| crystal | symmetry | functional | result |
|---|---|---|---|
| PbSiCO | #156 | LDA | cell volume V (Z = 1) 56.42 Å³ |
| Tl2TiGe3O9 | #176 | HSE06 | cell volume V (Z = 2) 445.2 Å³; volume per atom 14.84 Å³ |